DFT (r2SCAN) predicts that InNb3O6 (P6322) has a net magnetic moment of 0.00 μB/formula unit.

DFT (r2SCAN) predicts that Mo3Cr2MnB4 (Pm) has a net magnetic moment of 0.00 μB/formula unit.

r²SCAN+rVV10 gives Pb2Ta2O7 (C2/c) a net magnetic moment of 0.00 μB/formula unit.

hybrid DFT (HSE06) predicts that LaFe2Pb (P63/mmc) (remark: another spin order may be lower) has a net magnetic moment of 4.77 μB/formula unit.

DFT (r2SCAN) gives Sc3MnPd2 (Pmmm) a net magnetic moment of 3.09 μB/formula unit.

DD-r²SCANH predicts that MgMn2O3 (C2/m) has a net magnetic moment of 0.00 μB/formula unit.

PBE+U gives Ni2Mn5VO12 (C2/m) (remark: another spin order may be lower) a net magnetic moment of 24.0 μB/formula unit.

DFT (r2SCAN) gives Pb3SnRu2O9 (P4/mmm) (remark: another spin order may be lower) a net magnetic moment of 4.10 μB/formula unit.

DFT (r2SCAN) gives In2NbO3 (P21) a net magnetic moment of 0.00 μB/formula unit.

MS1 gives full-Heusler TiCo2Si a net magnetic moment of 2.0 μB/formula unit.

r²SCAN+rVV10 predicts that NaBiSeS (C2/m) has a net magnetic moment of 0.00 μB/formula unit.

DFT (r2SCAN) gives La2HfO5 (Cmc21) a net magnetic moment of 0.00 μB/formula unit.

DFT (r2SCAN) predicts that Ti3Os2Cd2 (I4/mmm) (remark: the magnetic order is undecided) has a net magnetic moment of 0.00 μB/formula unit.

DFT (r2SCAN) gives MnPtCo4 (Cmmm) (remark: another spin order may be lower) a net magnetic moment of 11.32 μB/formula unit.

DFT (r2SCAN) gives Sc3BeAl3Si2 (P-62m) a net magnetic moment of 0.00 μB/formula unit.

DFT (r2SCAN) predicts that KTi4As5 (P-6m2) has a net magnetic moment of 0.00 μB/formula unit.

r²SCAN+rVV10 predicts that TaRhTe4 (Pmn21) has a net magnetic moment of 0.00 μB/formula unit.

r²SCAN+U predicts that ZnMn3O4 (I-42m) has a net magnetic moment of 0.00 μB/formula unit.

r²SCAN+U gives Mn3AlO6 (Ia-3) a net magnetic moment of 0.00 μB/formula unit.

DFT (r2SCAN) gives Eu2InNbO6 (P21/c) a net magnetic moment of 14.0 μB/formula unit.

revTPSS predicts that Pd5CuIn2 (Pbam) has a net magnetic moment of 0.00 μB/formula unit.

r²SCANh gives AcO(N3) (P4/nmm) a net magnetic moment of 0.00 μB/formula unit.

DFT (r2SCAN) predicts that TiGeO4 (Cmcm) has a net magnetic moment of 0.00 μB/formula unit.

DFT (LDA) gives BiFeO3 (R3m) (remark: other calculations of this phase find no net moment) a net magnetic moment of 3.87 μB/formula unit.

r²SCAN+rVV10 gives GeSb2O7 (C2/c) a net magnetic moment of 0.00 μB/formula unit.

DFT (PBE) gives UAs (Pm-3m) a net magnetic moment of 2.83 μB/formula unit.

PW91 gives MnCoO2 (I41/amd) (remark: another spin order may be lower) a net magnetic moment of 6.86 μB/formula unit.

r²SCAN+rVV10 predicts that Sc10Sb3Te3 (P21/m) has a net magnetic moment of 0.00 μB/formula unit.

DFT (r2SCAN) predicts that FeNiSbAs (P21/m) has a net magnetic moment of 0.00 μB/formula unit.

DFT (r2SCAN) gives GdCuO2 (R-3m) a net magnetic moment of 0.00 μB/formula unit.

PBE+U gives Mn3NF12 (Im-3m) (remark: another spin order may be lower) a net magnetic moment of 12.0 μB/formula unit.

r²SCAN+rVV10 predicts that Sr3(AsO4)2 (R-3m) has a net magnetic moment of 0.00 μB/formula unit.